First-principles data

We ran r2SCAN on Y4GaGe3 in Pmm2 and found that its resistivity–mean free path product along the worst axis is 67.7 ×10⁻¹⁶ Ω m².
We ran r2SCAN on Zr4RhAg in Cmmm and found that its resistivity–mean free path product along the worst axis is 20.9 ×10⁻¹⁶ Ω m².
We ran r2SCAN on Cu6AgAu5 in Cmmm and found that its resistivity–mean free path product along the worst axis is 9.97 ×10⁻¹⁶ Ω m².
We ran r2SCAN+rVV10 on Ba2Ag3InBi4 in P-4m2 and found that its resistivity–mean free path product along the worst axis is 997 ×10⁻¹⁶ Ω m².
When MgRh3In2 in P-3m1 is calculated with r2SCAN, the resistivity–mean free path product along the worst axis is 31.6 ×10⁻¹⁶ Ω m².
We ran r2SCAN on BaPt2Sb2 in C2/m and found that its resistivity–mean free path product along the worst axis is 57.6 ×10⁻¹⁶ Ω m².
When SrAg2P2 in I4/mmm is calculated with r2SCAN, the resistivity–mean free path product along the worst axis is 54.8 ×10⁻¹⁶ Ω m².
When hcp Dy in P63/mmc is calculated with r2SCAN, the resistivity–mean free path product along the worst axis is 20.2 ×10⁻¹⁶ Ω m² and the current spin polarization is 3 %.